Calculated properties

Formula & Space group & System & Theory & Remark & Result & lab value \\
\hline
Sn2NiF6 & - & Cr substituting for Ni (CrNi) in a sheet, 1 of 4 replaced & r²SCAN & - & calculated widest DOS gap near the Fermi level E_F 2.127 eV; calculated occupied-unoccupied gap 0.000 eV & - \\
(11-20) Cd2ZnSe3 surface & P3m1, trigonal & 8.4 Å thick film & HSE & - & surface electron affinity χ 3.92 eV & - \\
Ti4Ir3Cu & Fmmm & - & r²SCAN & - & plasma energy ħω_p 3.91 eV; RMS Fermi velocity 3.54 ×10⁵ m/s; product of resistivity and mean free path 12.2 ×10⁻¹⁶ Ω m²; ω_p,min 3.15 eV; highest plasma frequency ω_p in any direction 4.68 eV; figure of merit ρλ along the optimal transport axis 8.69 ×10⁻¹⁶ Ω m² & - \\
Zn3In2Se6 & R3, rhombohedral & - & WC & - & hole effective mass m_h* harmonically averaged over directions 0.293 m0 & - \\
W2SeS3 & Pm, monoclinic & at 300 kelvin & r2SCAN+rVV10 & - & κ_ph 61 W/m-K; phonon thermal conductivity of the isotopically pure crystal 66 W/m-K; κ_L at 100 nm grain size 20 W/m-K; lattice thermal diffusivity 32 mm²/s; heat capacity at constant volume (C_v) 1.91 MJ/(m³ K); heat-capacity-weighted anharmonic linewidth (% of frequency) 0.17 & - \\
Sr3Zn3Ga8 & C2/m, monoclinic & - & r²SCAN & - & R at λ = 450 nm 60 %; R at λ = 550 nm 64 %; R at λ = 633 nm 67 %; R at λ = 650 nm 67 % & - \\
CaF2 & Fm-3m & La on Ca's site next to a vacancy of F & PBE0 & La_Ca–v_F(+2) is lower with its parts further apart & binding energy of the complex (energy released on pairing) for La_Ca (q = +1) + V_F (q = +1) -> (La_Ca-V_F) (q = +2) -0.89 eV & - \\
TiAu9 & C2/m & - & r²SCAN & - & V_zz at the Ti nucleus 1.32 ×10²¹ V/m²; quadrupole asymmetry parameter for titanium 0.80; unsigned quadrupole coupling constant (QCC) of Ti 7.86 MHz; highest NQR transition frequency for Ti 1.57 MHz & - \\
bismuth sulphate (Bi2(SO4)3) & R-3, rhombohedral & (01-12) slab, top layer O, then O, O, O and 2 S & r²SCAN & - & E_CBM − E_SS (lowest unoccupied surface state) 0.68 eV; direction-averaged surface stress (tensile positive) 0.3 N/m & - \\
oP10-CrB4(101) with a body-centered cubic Li(100) overlayer & - & - & r2SCAN+rVV10 & - & separation work 2.35 J/m^2; smallest cross-interface atomic separation 2.20 Å; ΔΦ (film relative to the substrate) -2.22 eV & - \\
KSc2F7 & Cmmm, orthorhombic & - & r²SCAN & - & 11 component of the elastic stiffness tensor in Voigt notation 199 GPa; 12 component of the elastic stiffness tensor in Voigt notation 52.0 GPa; 13 component of the elastic stiffness tensor in Voigt notation 23.2 GPa; 22 component of the elastic stiffness tensor in Voigt notation 124 GPa; 23 component of the elastic stiffness tensor in Voigt notation 27.9 GPa; 33 component of the elastic stiffness tensor in Voigt notation 231 GPa & - \\
monoclinic AlNbO4(110) with a tetragonal CuGaS2(110) overlayer & - & - & r2SCAN+rVV10 & - & separation work 0.85 J/m^2; smallest cross-interface atomic separation 1.90 Å; dipole-induced potential shift at the interface 0.55 eV & - \\
SrMgIrGa & R3m, rhombohedral & - & GGA-PBEsol & - & formation enthalpy -0.35 eV/atom & - \\
CaRhO6Br & P312, trigonal & -2.4% (0001) biaxial strain & HSE06+BSE & - & energy of the first bright exciton 2.174 eV & - \\
Fd-3m Si(110) on P-4m2 AlGaAs2(112) [zincblende (110)], fit 3 & - & - & r2SCAN+rVV10 with dielectric-dependent hybrid r2SCAN band edges & not checked against measurements & valence-band edge of the film above that of the substrate 0.14 eV; conduction-band edge of the film above that of the substrate -0.61 eV & - \\
SnO2 & I-42d & - & HSE & - & calculated energy gap 3.92 eV & SnO2 (P42/mnm): band gap 3.6 eV (n-type) \\
gamma-trititanium pentaoxide & C2/c, monoclinic & - & r2SCAN+U & - & 11 component of the elastic stiffness tensor in Voigt notation 289 GPa; 12 component of the elastic stiffness tensor in Voigt notation 123 GPa; 13 component of the elastic stiffness tensor in Voigt notation 155 GPa; 22 component of the elastic stiffness tensor in Voigt notation 321 GPa; 23 component of the elastic stiffness tensor in Voigt notation 128 GPa; 33 component of the elastic stiffness tensor in Voigt notation 308 GPa & - \\
Au8Zn3In2 & Cmmm, orthorhombic & - & HSE & - & calculated energy gap 0.00 eV & - \\
Ca3Cu2Zn2P4 & P-3m1, trigonal & - & GGA-PBEsol & without LO-TO splitting & highest-frequency Γ mode without LO–TO splitting 314 cm⁻¹ & - \\
Nb6W5Al & Immm & - & r²SCAN & - & CIELAB lightness L* 81; a* value 1; color parameter b* 4; C* (CIELAB color) 5 & - \\
Ir(111) coating on La2O3(0001) (A-type sesquioxide structure) & - & - & r2SCAN+rVV10 & this method failed a lab check: a work of adhesion's change between two substrates & ideal work of separation (W_sep) 1.24 J/m^2; work of adhesion (limited to the metal's work of cohesion) 1.24 J/m^2; contact angle θ 125 degrees & - \\
Bi3InO6 & R-3, rhombohedral & interstitial H atom (H_i) & r2SCAN with HSE06 band edges & - & transition level (+/−) above E_v 2.52 eV; transition level (+/−) below E_c 0.87 eV & - \\
CaFe3Si2 & P6/mmm, hexagonal & - & r²SCAN & - & interband imaginary permittivity ε″ at 0.5 eV 45; interband imaginary permittivity ε″ at 0.75 eV 41; interband imaginary permittivity ε″ at 1 eV 44; interband imaginary permittivity ε″ at 1.25 eV 44; interband imaginary permittivity ε″ at 1.5 eV 22; interband imaginary permittivity ε″ at 2 eV 19 & - \\
Na2SbAs4P & I-4, tetragonal & - & r2SCAN+rVV10 & - & density 3.96 g/cm3; cohesive energy per atom 2.74 eV/atom & - \\